PBEsol+DMFT gives SnGaCr2V2C2 (P3m1) (superlattice with a 1 + 1 repeat) a Sommerfeld coefficient of 18.904 mJ/(mol K²).
r2SCAN meta-GGA gives Ru3Mn8Mo (P3m1) an energy above the ground-state hull of 217 meV per atom, an atomization energy per atom of 4.11 eV atom⁻¹, a density of states at the Fermi level of 0.81 per eV per atom, a bare electronic specific heat coefficient γ of 22.9 mJ/(mol K²) and a crystal density of 9.00 g cm⁻³.
r2SCAN meta-GGA gives AlB2-type TiB2 a constant-volume heat capacity at 50 K of 0.6 J/(mol K), a constant-volume heat capacity at 100 K of 7.2 J/(mol K), a constant-volume heat capacity at 200 K of 27.6 J/(mol K), a constant-volume heat capacity at 298 K of 43.2 J/(mol K), a constant-volume heat capacity at 600 K of 63.9 J/(mol K) and a constant-volume heat capacity at 1000 K of 70.5 J/(mol K). Experiment gives it a heat capacity of 43.8 J/(mol K).
r2SCAN meta-GGA predicts that Ga7Al3 (C2/m) has an energy above the ground-state hull of 124 meV per atom, an atomization energy per atom of 2.94 eV atom⁻¹, a density of states at the Fermi level of 0.36 per eV per atom, a bare electronic specific heat coefficient γ of 8.6 mJ/(mol K²) and a crystal density of 5.54 g cm⁻³.
r2SCAN meta-GGA gives In3Ag2Ca (Immm) an energy above the ground-state hull of 53 meV per atom, an atomization energy per atom of 2.78 eV atom⁻¹, a density of states at the Fermi level of 0.40 per eV per atom, a bare electronic specific heat coefficient γ of 5.64 mJ/(mol K²) and a crystal density of 7.03 g cm⁻³.
r2SCAN meta-GGA predicts that VWCr14 (Cmmm) has an energy above the ground-state hull of 44 meV per atom, an atomization energy per atom of 3.81 eV atom⁻¹, a density of states at the Fermi level of 0.22 per eV per atom, a bare electronic specific heat coefficient γ of 8.3 mJ/(mol K²), a crystal density of 7.62 g cm⁻³ and a formation energy per atom including spin-orbit coupling of 0.035 eV atom⁻¹.
r2SCAN meta-GGA gives RuMo (Cmmm) an energy above the ground-state hull of 47 meV per atom, an atomization energy per atom of 5.95 eV atom⁻¹, a density of states at the Fermi level of 0.47 per eV per atom, a bare electronic specific heat coefficient γ of 2.20 mJ/(mol K²) and a crystal density of 11.19 g cm⁻³.
r2SCAN meta-GGA gives Ru2GdP2 (I4/mmm) an atomization energy per atom of 5.79 eV atom⁻¹, a density of states at the Fermi level of 0.30 per eV per atom, a bare electronic specific heat coefficient γ of 3.55 mJ/(mol K²) and a crystal density of 8.87 g cm⁻³.
r2SCAN+rVV10 predicts that Ba2Pd2Bi (C2/c) has an energy above the ground-state hull of 90 meV per atom, an atomization energy per atom of 3.94 eV atom⁻¹, a density of states at the Fermi level of 0.58 per eV per atom, a bare electronic specific heat coefficient γ of 6.80 mJ/(mol K²), a crystal density of 8.23 g cm⁻³ and a formation energy per atom including spin-orbit coupling of -0.753 eV atom⁻¹.
PBEsol+DMFT gives AlNiCo7Ta3 (P3m1) a Sommerfeld coefficient of 77.54 mJ/(mol K²).
r2SCAN+rVV10 gives C2H7N4SBr (P-1) a phonon entropy at 50 K of 33 J/(mol K), a phonon entropy at 100 K of 80 J/(mol K), a phonon entropy at 200 K of 152 J/(mol K), a phonon entropy at 298 K of 210 J/(mol K), a phonon entropy at 600 K of 354 J/(mol K) and a phonon entropy at 1000 K of 491 J/(mol K).
r2SCAN meta-GGA gives Pd12Mg3Sb (P4/mmm) an energy above the ground-state hull of 12 meV per atom, an atomization energy per atom of 4.01 eV atom⁻¹, a density of states at the Fermi level of 0.74 per eV per atom, a bare electronic specific heat coefficient γ of 28.0 mJ/(mol K²), a crystal density of 9.89 g cm⁻³ and a formation energy per atom including spin-orbit coupling of -0.446 eV atom⁻¹.
PBEsol+DMFT predicts that ordered RhNiAs0.5P0.5 (P4mm) has a Sommerfeld coefficient of 1.068 mJ/(mol K²).
PBEsol+DMFT gives Y5ScFe2O2 (Amm2) a Sommerfeld coefficient of 21.60 mJ/(mol K²).
PBEsol+DMFT gives CuBa2O3 (Immm) (+1.2% uniaxial strain parallel to [010]) a Sommerfeld coefficient of 1.956 mJ/(mol K²).
r2SCAN meta-GGA predicts that Rh2NiFe (P4/mmm) has an energy above the ground-state hull of 36 meV per atom, an atomization energy per atom of 5.14 eV atom⁻¹, a density of states at the Fermi level of 0.95 per eV per atom, a bare electronic specific heat coefficient γ of 8.92 mJ/(mol K²) and a crystal density of 10.41 g cm⁻³.